{"compound": "BaK3O9Pu2", "space_group": "Cm, #8", "method": "hybrid DFT (HSE06)", "calculated smallest valence-to-conduction band separation at the same k-point [eV]": 2.58}
{"compound": "CPb2Sc4", "space_group": "I4/mmm, #139", "method": "DFT (PBEsol)", "bulk elastic modulus [GPa]": 80}
{"compound": "C9H8ClNO3", "space_group": "P-1, #2", "method": "mBJ", "calculated band-gap energy [eV]": 3.84}
{"compound": "Ga2NiPd", "space_group": "P2_1, #4", "method": "DFT (r2SCAN)", "remark": "metallic, and in good metals electrons carry most of the heat", "Pugh's ductility index (B/G)": 2.58, "speed of sound (longitudinal) [km/s]": 5.02, "shear sound velocity [km/s]": 2.54, "Debye-averaged speed of sound [km/s]": 2.85, "Θ_D [K]": 355, "κ_L,min [W m⁻¹ K⁻¹]": 0.99}
{"compound": "In4Ni2Y3", "space_group": "P-6, #174", "method": "DFT (r2SCAN)", "distance between the nearest nickel and indium atoms [Å]": 2.68, "distance between the nearest yttrium and nickel atoms [Å]": 2.86, "NN In–In separation [Å]": 2.97}
{"compound": "BiCaO6Sb", "space_group": "P-31c, #163", "system": "at 300 K", "method": "DFT (r2SCAN)", "cubic anharmonic force as a percentage of the harmonic force at classical thermal displacements": 14, "percentage share of four-phonon interactions in the scattering of heat-conducting phonons": 3, "percentage contribution of tunneling to thermal conductivity": 3}
{"compound": "La4CoRh", "space_group": "C2/m", "method": "DFT (r2SCAN)", "spontaneous magnetization [T]": 0.037}
{"compound": "β-NaFeO2-type cadmium germanium nitride", "method": "DFT (r2SCAN)", "ε_s": 11.4}